DFT results

r²SCAN run on Hg2PbF6 (space group Immm) finished: volume of the unit cell (18 atoms) = 272.5 Å³, volume per atom = 15.14 Å³